Calculated properties

r2SCAN+rVV10 shifted to the HSE06 gap predicts that Na2Ag2ThTe4 (C2/m) has a theoretical onset above band gap of 0.75 eV, an onset of direct absorption at 10 per μm of 2.62 eV, a direct absorption at 589 nm of 4.4 per μm and an efficiency of an ideal solar cell 0.5 μm thick by direct absorption of 14.2 %. r2SCAN+rVV10 shifted to the HSE06 gap predicts that Cs3Ge2Cl7 (#139) has a theoretical onset above band gap of 0.00 eV, an onset of direct absorption at 10 per μm of 2.65 eV, a direct absorption at 589 nm of 6.5 per μm and an efficiency of an ideal solar cell 0.5 μm thick by direct absorption of 26.6 %.